Computed values

formula, space group, theory, result
ScVCu4Al2, P4/mmm, r2SCAN + spin-orbit coupling, "orbital moments (spins along c, V) -0.028 μB; orbital moments (spins along c, Cu) 0.002 μB; orbital moments (spins along b, V) -0.022 μB; orbital moments (spins along b, Cu) 0.003 μB"
FePd5As, P4/mmm, r2SCAN + spin-orbit coupling, "orbital moments (spins along a, Fe) 0.050 μB"
Mn2VGa, P4/mmm, r2SCAN + spin-orbit coupling, "orbital moments (spins along c, V) -0.021 μB; orbital moments (spins along a, V) -0.021 μB"
HgCrBr3, R-3, r2SCAN + spin-orbit coupling, "orbital moments (spins along c, Cr) 0.015 μB; orbital moments (spins along c, Br) 0.004 μB; orbital moments (spins along a, Cr) 0.013 μB; orbital moments (spins along a, Br) 0.004 μB"
Na2FeRhO4, P2/m, r2SCAN + spin-orbit coupling, "orbital moments (spins along [1 0 −0.16], Rh) -0.003 μB; orbital moments (spins along b, Rh) -0.001 μB"
Co2Ir3, R-3m, r2SCAN + spin-orbit coupling, "orbital moments (spins along c, Co) 0.093 μB"
VMn2Zn, P4/mmm, r2SCAN + spin-orbit coupling, "orbital moments (spins along c, V) -0.020 μB; orbital moments (spins along a, V) -0.022 μB"
MnRhIrGa, F-43m, r2SCAN + spin-orbit coupling, "orbital moments (spins along [1 −1 1], Rh) -0.015 μB; orbital moments (spins along [1 −1 1], Ir) -0.033 μB; orbital moments (spins along [110], Rh) 0.001 μB; orbital moments (spins along [110], Ir) -0.005 μB"
NiIrVS4, Imma, r2SCAN + spin-orbit coupling, "orbital moments (spins along c, V) -0.026 μB; orbital moments (spins along a, V) -0.033 μB"
Bi2MnS4, Fd-3m, r2SCAN + spin-orbit coupling, "orbital moments (spins along a, Mn) 0.004 μB"
FeAt2, Ibam, r2SCAN + spin-orbit coupling, "orbital moments (spins along c, Fe) 0.191 μB; orbital moments (spins along c, At) 0.009 μB; orbital moments (spins along [1 0.81 0], Fe) 0.115 μB; orbital moments (spins along [1 0.81 0], At) 0.010 μB"
HfV2F8, C2/m, r2SCAN + spin-orbit coupling, "orbital moments (spins along b, V) -0.028 μB"
WFeB2, Amm2, r2SCAN + spin-orbit coupling, "orbital moments (spins along b, W) -0.017 μB; orbital moments (spins along b, Fe) 0.087 μB; orbital moments (spins along a, Fe) 0.078 μB"
CaCoSi2, R-3m, r2SCAN + spin-orbit coupling, "orbital moments (spins along c, Co) 0.015 μB"
NiPd14Pt, Amm2, r2SCAN + spin-orbit coupling, "orbital moments (spins along a, Ni) 0.063 μB; orbital moments (spins along a, Pt) 0.152 μB; orbital moments (spins along c, Ni) 0.058 μB; orbital moments (spins along c, Pt) 0.160 μB"
Ni2MnAl, I4/mmm, r2SCAN + spin-orbit coupling, "orbital moments (spins along c, Ni) 0.036 μB; orbital moments (spins along a, Ni) 0.027 μB"
Cs2LiVF6, C2/m, r2SCAN + spin-orbit coupling, "orbital moments (spins along b, V) -0.037 μB"
NiPd4Au2, Cmmm, r2SCAN + spin-orbit coupling, "orbital moments (spins along a, Ni) 0.060 μB; orbital moments (spins along c, Ni) 0.061 μB"
IrPd2Pt6, C2/m, r2SCAN + spin-orbit coupling, "orbital moments (spins along b, Pd) -0.010 μB"
TiVMn2, P4/mmm, r2SCAN + spin-orbit coupling, "orbital moments (spins along c, V) -0.024 μB; orbital moments (spins along a, Ti) -0.011 μB; orbital moments (spins along a, V) -0.024 μB"
NiPd12Cu3, P4/mmm, r2SCAN + spin-orbit coupling, "orbital moments (spins along c, Ni) 0.079 μB; orbital moments (spins along a, Ni) 0.098 μB"
VCr3, Cmcm, r2SCAN + spin-orbit coupling, "orbital moments (spins along b, V) -0.022 μB; orbital moments (spins along a, V) -0.019 μB"
CrRuIr6, P4/mmm, r2SCAN + spin-orbit coupling, "orbital moments (spins along c, Cr) 0.077 μB; orbital moments (spins along c, Ru) -0.003 μB; orbital moments (spins along a, Cr) 0.060 μB; orbital moments (spins along a, Ru) 0.024 μB"
MnPdAu2, P4/mmm, r2SCAN + spin-orbit coupling, "orbital moments (spins along c, Pd) 0.014 μB; orbital moments (spins along c, Au) 0.019 μB; orbital moments (spins along a, Au) 0.028 μB"
CrRuIr2, P4/mmm, r2SCAN + spin-orbit coupling, "orbital moments (spins along c, Cr) 0.008 μB; orbital moments (spins along a, Cr) 0.035 μB"
CrMnRhSi, F-43m, r2SCAN + spin-orbit coupling, "orbital moments (spins along a, Cr) 0.008 μB; orbital moments (spins along a, Mn) 0.012 μB; orbital moments (spins along a, Rh) 0.011 μB"
BiCu3O2(SeO3)2I, Pmmn, r2SCAN + spin-orbit coupling, "orbital moments (spins along c, I) 0.011 μB; orbital moments (spins along b, I) 0.009 μB"
FePd5S, P4/mmm, r2SCAN + spin-orbit coupling, "orbital moments (spins along c, Fe) 0.060 μB"
TiNbPd6, P4/mmm, r2SCAN + spin-orbit coupling, "orbital moments (spins along c, Nb) -0.034 μB; orbital moments (spins along a, Ti) -0.004 μB; orbital moments (spins along a, Nb) -0.028 μB"
Zr2Cr3Ru, Cmcm, r2SCAN + spin-orbit coupling, "orbital moments (spins along c, Ru) 0.004 μB; orbital moments (spins along a, Ru) 0.003 μB"
CrCoRh6, P4/mmm, r2SCAN + spin-orbit coupling, "orbital moments (spins along c, Co) 0.094 μB; orbital moments (spins along a, Co) 0.083 μB"
TiCrIrAl, F-43m, r2SCAN + spin-orbit coupling, "orbital moments (spins along [1 −1 1], Ti) -0.008 μB; orbital moments (spins along [1 −1 1], Ir) 0.011 μB"